According to r²SCAN, Pt4NiLa (Cmmm) has a unit-cell volume (12 atoms) of 213.5 Å³ and a volume per atom of 17.79 Å³.
At the PBEsol level, MgBa2SeO6 (Fm-3m) shows a unit cell volume (Z = 4) of 498.6 Å³.